Ge6 Mg1 Mn6 (P6/mmm) by PBE (remark: other calculations of this phase find no net moment) => total spin moment 12.26 μB per formula unit
Mn3 O7 Zn1 (R-3) by PBEsol => total spin moment 9.00 μB per formula unit
Al6 Nb1 Sc1 (P4/mmm) by r²SCAN => total spin moment 0.00 μB per formula unit
Rh1 Ru1 Zn2 (Fm-3m) by r²SCAN (remark: another spin order may be lower) => total spin moment 1.36 μB per formula unit
Na2Y2NpSe6 (C2/m) by r2SCAN+rVV10 => total spin moment 0.00 μB per formula unit
YAgTe2 (P-421m) by r²SCAN => total spin moment 0.00 μB per formula unit
Mn1 Ni6 O7 (C2/m) by r2SCAN+U => total spin moment 0.00 μB per formula unit
F6 Pd1 Pt1 (R-3) by PBE => total spin moment 2.0 μB per formula unit
Be1 Ir1 Ni1 (I4mm) by r²SCAN (remark: the magnetic order is undecided) => total spin moment 0.8 μB per formula unit
LaAgIn5 (P4/mmm) by r2SCAN+rVV10 => total spin moment 0.00 μB per formula unit
Ag1 Cl6 Sb1 (R-3) by r2SCAN+rVV10 => total spin moment 0.00 μB per formula unit
Po1 Se1 Te1 (P-3m1) by rev-vdW-DF2 => total spin moment 0.00 μB per formula unit
Ba2 In1 O6 Pt1 (R-3m) by r²SCAN => total spin moment 1.0 μB per formula unit
Al1 O4 V1 (R-3) by r2SCAN+rVV10 => total spin moment 0.00 μB per formula unit
Br9 Cs3 Na1 V2 (C2/m) by r2SCAN+U+rVV10 => total spin moment 0.00 μB per formula unit
Ag1 Cu1 O10 Te4 (P-1) by HLE16 => total spin moment 0.01 μB per formula unit
CaMgF4 (P21/c) by r²SCAN => total spin moment 0.00 μB per formula unit
ZrMn2As2 (I4/mmm) by LDA (remark: another spin order may be lower) => total spin moment 4.78 μB per formula unit
F1 Hg1 I1 (P4/nmm) by r2SCAN+rVV10 => total spin moment 0.00 μB per formula unit
Ca1 Cd1 Cl4 (R-3m) by r2SCAN+rVV10 => total spin moment 0.00 μB per formula unit
As1 Cl14 Ge2 Na1 (P-31c) by vdW-DF-cx => total spin moment 0.00 μB per formula unit
Ba1 Lu9 (P-6m2) by PBE => total spin moment 0.34 μB per formula unit
C1 Mo2 N2 Ti1 (P3m1) by optB86b-vdW => total spin moment 0.30 μB per formula unit
Al3PS3 (Pm) by optB86b-vdW => total spin moment 0.00 μB per formula unit
Br8 Ca2 K1 Np1 (P2/m) by r2SCAN+rVV10 => total spin moment 0.00 μB per formula unit
Mg2 Ni1 O3 (P-3m1) by r2SCAN+U => total spin moment 2.00 μB per formula unit
Hf1 Se8 Ti1 V2 (Cmm2) by PBE (remark: another spin order may be lower) => total spin moment 2.13 μB per formula unit
In1 Ru2 Sb5 (C2/m) by r2SCAN+rVV10 => total spin moment 0.00 μB per formula unit
Al2 In1 Sb4 Ti1 (I-4) by vdW-DF2 (remark: another spin order may be lower) => total spin moment 0.99 μB per formula unit
Rb3 Ta1 Te4 (I-43m) by r2SCAN+rVV10 => total spin moment 0.00 μB per formula unit
La23 O48 Pd1 (Pm) by r²SCAN (remark: the magnetic order is undecided) => total spin moment 1.00 μB per formula unit
Br3 K1 Sn1 (R-3) by r2SCAN+rVV10 => total spin moment 0.00 μB per formula unit